SrPtZn2 [Pnma]
functional: r2SCAN
colour CIELAB (L*): 76
colour CIELAB (a*): 3
colour CIELAB (b*): 6
colour CIELAB (C*): 7